According to r²SCAN+rVV10, rhombohedral (S₈)₃(PBr₃) (space group R3m) has a shortest S–S bond length of 2.05 Å and a minimum phosphorus–bromine bond distance d_min of 2.25 Å. At the DFT (r2SCAN) level, cubic CaLa₃N₄ (space group Pm-3m) shows a minimum calcium–nitrogen bond distance d_min of 2.60 Å and a minimum lanthanum–nitrogen bond distance d_min of 2.60 Å. At the r²SCAN+rVV10 level, triclinic C₁₅H₉NO₄S (space group P-1) shows a minimum carbon–sulfur bond distance d_min of 1.74 Å. According to r²SCAN+U, monoclinic FeAs₂O₇ (space group C2) has a minimum arsenic–oxygen bond distance d_min of 1.66 Å and a minimum iron–oxygen bond distance d_min of 1.92 Å. According to r²SCAN+rVV10, rhombohedral Tl₆TaCl₁₂ (space group R-3) has a minimum tantalum–chlorine bond distance d_min of 2.36 Å and a minimum thallium–chlorine bond distance d_min of 2.90 Å. At the DFT (r2SCAN) level, hexagonal MgCuP (space group P6₃mc) shows a minimum copper–phosphorus bond distance d_min of 2.37 Å and a minimum magnesium–phosphorus bond distance d_min of 2.63 Å. At the DFT (r2SCAN) level, Hf2MnNi3 (space group P63/mmc) shows a shortest Ni–Ni bond length of 2.44 Å, a minimum manganese–nickel bond distance d_min of 2.46 Å and a minimum hafnium–nickel bond distance d_min of 2.85 Å. At the r²SCAN+rVV10 level, monoclinic Cu₂Br₃ (space group Cc) shows a minimum copper–bromine bond distance d_min of 2.34 Å. According to DFT (r2SCAN), orthorhombic ZrMo₂B₄ (space group Immm) has a shortest B–B bond length of 1.83 Å, a minimum molybdenum–boron bond distance d_min of 2.33 Å and a minimum zirconium–boron bond distance d_min of 2.47 Å. According to r²SCAN+U, rhombohedral Ni₃Cr₂Ti(PO₄)₆ (space group R3) has a minimum phosphorus–oxygen bond distance d_min of 1.49 Å, a minimum titanium–oxygen bond distance d_min of 1.85 Å, a minimum nickel–oxygen bond distance d_min of 1.94 Å and a minimum chromium–oxygen bond distance d_min of 2.02 Å. At the DFT (r2SCAN) level, cubic Y₄GeP₃ (space group Pm-3m) shows a minimum yttrium–germanium bond distance d_min of 2.86 Å and a minimum yttrium–phosphorus bond distance d_min of 2.86 Å. At the DFT (r2SCAN) level, monoclinic KYP₄O₁₂ (space group C2/c) shows a minimum phosphorus–oxygen bond distance d_min of 1.48 Å, a minimum yttrium–oxygen bond distance d_min of 2.33 Å and a minimum potassium–oxygen bond distance d_min of 2.73 Å. According to DFT (r2SCAN), triclinic Bi₂AuNpO₈ (space group P-1) has a minimum neptunium–oxygen bond distance d_min of 1.86 Å, a minimum gold–oxygen bond distance d_min of 2.00 Å and a minimum bismuth–oxygen bond distance d_min of 2.17 Å. At the DFT (r2SCAN) level, cubic TiNbRu₂ (space group Fm-3m) shows a minimum niobium–ruthenium bond distance d_min of 2.70 Å and a minimum titanium–ruthenium bond distance d_min of 2.70 Å. According to DFT (r2SCAN), tetragonal La₃In₄Si (space group I4/mcm) has a shortest In–In bond length of 2.93 Å and a minimum lanthanum–silicon bond distance d_min of 3.04 Å. At the DFT (r2SCAN) level, hexagonal Tc₃Pt (space group P6₃/mmc) shows a shortest Tc–Tc bond length of 2.60 Å and a minimum technetium–platinum bond distance d_min of 2.75 Å. According to r²SCAN+U, Li2Mn3SbO8 (space group C2/m) has a minimum lithium–oxygen bond distance d_min of 1.91 Å, a minimum manganese–oxygen bond distance d_min of 1.91 Å and a minimum antimony–oxygen bond distance d_min of 1.94 Å. At the DFT (r2SCAN) level, orthorhombic Fr₂PbO₃ (space group Cmcm) shows a minimum lead–oxygen bond distance d_min of 2.05 Å and a minimum francium–oxygen bond distance d_min of 3.09 Å. According to DFT (r2SCAN), tetragonal Ca₂Pd₃AgSb₄ (space group P-4m2) has a minimum palladium–antimony bond distance d_min of 2.60 Å, a minimum silver–antimony bond distance d_min of 2.75 Å and a minimum calcium–antimony bond distance d_min of 3.40 Å. According to DFT (r2SCAN), tetragonal RhPd₂Ga₃ (space group P4/mmm) has a minimum rhodium–gallium bond distance d_min of 2.61 Å and a minimum palladium–gallium bond distance d_min of 2.65 Å. According to DFT (r2SCAN), cubic CaNi₄Sb₁₂ (space group Im-3) has a minimum nickel–antimony bond distance d_min of 2.59 Å and a minimum calcium–antimony bond distance d_min of 3.45 Å. According to r²SCAN+U+rVV10, monoclinic RbCuRhCl₆ (space group C2) has a minimum copper–chlorine bond distance d_min of 2.33 Å, a minimum rhodium–chlorine bond distance d_min of 2.33 Å and a minimum rubidium–chlorine bond distance d_min of 3.22 Å. According to DFT (r2SCAN), SrGd2O4 (space group Pnma) has a minimum gadolinium–oxygen bond distance d_min of 2.24 Å and a minimum strontium–oxygen bond distance d_min of 2.63 Å. At the DFT (r2SCAN) level, cubic Fe₂CrAl (space group Fm-3m) shows a minimum iron–aluminum bond distance d_min of 2.50 Å and a minimum iron–chromium bond distance d_min of 2.50 Å. According to DFT (r2SCAN), CaNi5P2 (space group Immm) has a minimum nickel–phosphorus bond distance d_min of 2.16 Å and a minimum calcium–phosphorus bond distance d_min of 2.89 Å. At the r²SCAN+U level, orthorhombic Ca₂LaCu₂GaO₇ (space group Ima2) shows a minimum gallium–oxygen bond distance d_min of 1.81 Å, a minimum copper–oxygen bond distance d_min of 1.94 Å, a minimum calcium–oxygen bond distance d_min of 2.29 Å and a minimum lanthanum–oxygen bond distance d_min of 2.45 Å. At the DFT (r2SCAN) level, MgCoNi (space group Imma) shows a shortest Co–Co bond length of 2.33 Å, a minimum cobalt–nickel bond distance d_min of 2.41 Å and a minimum magnesium–nickel bond distance d_min of 2.77 Å. At the DFT (r2SCAN) level, tetragonal Ca₂Ni₃IrP₄ (space group P-4m2) shows a minimum nickel–phosphorus bond distance d_min of 2.26 Å, a minimum iridium–phosphorus bond distance d_min of 2.38 Å and a minimum calcium–phosphorus bond distance d_min of 2.99 Å. At the r²SCAN+U level, monoclinic Li₂Mn₃TeO₈ (space group C2/c) shows a minimum manganese–oxygen bond distance d_min of 1.90 Å, a minimum tellurium–oxygen bond distance d_min of 1.93 Å and a minimum lithium–oxygen bond distance d_min of 2.03 Å. According to DFT (r2SCAN), hexagonal Hf₄AuInC₂ (space group P-6m2) has a minimum hafnium–carbon bond distance d_min of 2.26 Å, a minimum hafnium–gold bond distance d_min of 2.93 Å and a minimum hafnium–indium bond distance d_min of 3.13 Å. According to r²SCAN+rVV10, tetragonal Rb₂KTaSe₄ (space group I-42m) has a minimum tantalum–selenium bond distance d_min of 2.41 Å, a minimum potassium–selenium bond distance d_min of 3.23 Å and a minimum rubidium–selenium bond distance d_min of 3.37 Å. According to DFT (r2SCAN), orthorhombic Ta₂VRh (space group Ama2) has a minimum tantalum–vanadium bond distance d_min of 2.49 Å, a shortest Ta–Ta bond length of 2.54 Å and a minimum tantalum–rhodium bond distance d_min of 2.77 Å.